Simulation summary

formula; symmetry; functional; result; experimental value
Sr; Fm-3m; DFT (PBEsol); "isotropically averaged linear thermal expansion coefficient (TEC) at room temperature 21.87 ×10⁻⁶ K⁻¹; overall Grueneisen parameter (T = 300 K) 1.033; heat capacity at constant pressure (300 K) 25.18 J/(mol K); S at 298.15 K 52.83 J/(mol K)"; linear thermal expansion coefficient 23 10⁻⁶/K (fcc, 293 K), Grüneisen parameter 0.9, heat capacity 26.4 J/(mol K) (298 K), standard entropy 52.3 J/(mol K) (fcc, 298 K, uncertain)
MgPd3H; Pm-3m; PBEsol, quasi-harmonic to first order, at constant pressure, with the electrons' part, if any; molar heat capacity C_p at room temperature using the PBEsol functional 116.5 J/(mol K); -
cesium monouranate (Cs₂UO₄); I4/mmm; PET-OMat, harmonic, on a structure that the potential relaxed and DFT didn't; "upper edge divided by lower edge of the lowest-frequency gap in the phonon spectrum computed with a machine-learning force field (1 without a gap) 1.28; zero-point vibrational energy (ZPVE) from a machine-learning interatomic potential 41.3 meV atom⁻¹; S_vib (298 K, MLIP) 233.1 J/(mol K)"; standard entropy 219.66 J/(mol K) (single crystal, 298.15 K, adiabatic calorimetry)
zinc-blende ZnS; F-43m; DFT (PBEsol); "isotropically averaged linear thermal expansion coefficient (TEC) at room temperature 6.681 ×10⁻⁶ K⁻¹; overall Grueneisen parameter (T = 300 K) 0.815; heat capacity at constant pressure (300 K) 45.18 J/(mol K); S at 298.15 K 58.62 J/(mol K)"; linear thermal expansion coefficient 6.6 10⁻⁶/K (zinc blende, 298 K), Grüneisen parameter -0.14 (zincblende, low-temperature limit, from thermal expansion), heat capacity 10.8 cal/(mol K) (sphalerite, 298 K), standard entropy 57.7 J/(mol K) (cubic, 298 K)
HfZr3N4; Pm-3m; DFT (PBEsol); "isotropically averaged linear thermal expansion coefficient (TEC) at room temperature 6.089 ×10⁻⁶ K⁻¹; overall Grueneisen parameter (T = 300 K) 1.789; heat capacity at constant pressure (300 K) 160.08 J/(mol K); S at 298.15 K 157.12 J/(mol K)"; -
L12 ScGa3; Pm-3m; PET-OMAD-S (machine-learned potential); "lowest zone-centre optic mode frequency (negative when imaginary) 123.8 cm^-1; isotropically averaged linear thermal expansion coefficient (TEC) at room temperature 19.26 ×10⁻⁶ K⁻¹; overall Grueneisen parameter (T = 300 K) 1.883; heat capacity at constant pressure (300 K) 98.28 J/(mol K); S at 298.15 K 142.56 J/(mol K)"; -
perovskite yttrium orthoscandate (YScO3); -; PET-MAD, by thermodynamic integration; "melting temperature from a universal interatomic potential 2073 K; melting enthalpy ΔH_m from a foundation-model potential 98.5 kJ/mol; volume change on fusion calculated with a universal interatomic potential 9.9 %"; YScO3 (cubic sesquioxide, Ia-3): melting point 2053 °C
Cs₂BaI₄; I4̄2d; PBEsol, harmonic; "top-to-bottom frequency ratio of the lowest-lying gap in the PBEsol phonon spectrum (1 when there is no gap) 1; E_ZPE from PBEsol phonons 10.6 meV atom⁻¹; harmonic lattice entropy at 298 K from PBEsol phonons 415.8 J/(mol K); harmonic C_v(298 K) from PBEsol 173.6 J/(mol K)"; -